First-principles data

## OsBr4 (Pbca), (010) surface, ending in Br over Br and Os, from the bulk band edges
HSE results
surface ionization potential: 6.68 eV

## TiGe2O6 (C2/c), (100) surface, ending in O over Ti, from the bulk band edges
r²SCAN results
surface ionization potential: 8.46 eV

## half-Heusler HfIrSb (F-43m), (331) surface, ending in Sb over Ir, from the bulk band edges
HSE results
surface ionization potential: 4.60 eV

## InAlAsSb(110) (Pmn2_1, #31), 7.5-Å-thick slab
LDA results
surface ionization potential: 5.11 eV

## Cu2BeGeTe4(103) (I-4, #82), outermost layer Cu, subsurface Te, from the bulk band edges
HSE results
surface ionization potential: 5.61 eV

## Na2TiGeO5 (P4/nmm), (001) surface
r²SCAN results
surface ionization potential: 3.46 eV

## ScIn2N3(010) (Immm, #71), 9.3-Å-thick slab
r2SCAN+rVV10+SOC results
surface ionization potential: 4.27 eV

## Ag2GeS3(010) (Cc, #9), outermost layer S, subsurface GeS, from the bulk band edges
HSE results
surface ionization potential: 6.07 eV

## C6H6O4(10-1) (P2_1/m, #11), outermost layer O (out of CO2), subsurface O, H, CO (out of CO2) and C2H, from the bulk band edges
HSE results
surface ionization potential: 8.48 eV

## potassium dichloroiodate(001) (C2/c, #15), 8.7-Å-thick slab
HSE results
surface ionization potential: 7.14 eV

## CuIn2AsSe2(001) (I-4m2, #119)
r2SCAN+rVV10 results
surface ionization potential: 5.13 eV

## barium zincate(10-10) (P3_121, #152), outermost layer ZnO, subsurface ZnO, from the bulk band edges
HSE results
surface ionization potential: 6.06 eV

## ordered InAs0.25P0.75(001) (Amm2, #38), outermost layer half a layer of In, subsurface AsP, from the bulk band edges
HSE results
surface ionization potential: 4.96 eV

## NaNd2IrO6 (P21/c), (001) surface, ending in 1.5 O (out of 2 O) over NaIr, from the bulk band edges
r²SCAN results
remark: 4f levels left out
surface ionization potential: 4.84 eV

## AcZnAsO(100) (P4/nmm, #129), 8.3-Å-thick slab
GGA-PBEsol results
surface ionization potential: 3.70 eV

## bismuth disulfide(001) (C2/m, #12), outermost layer S, subsurface S and Bi, from the bulk band edges
HSE results
surface ionization potential: 6.20 eV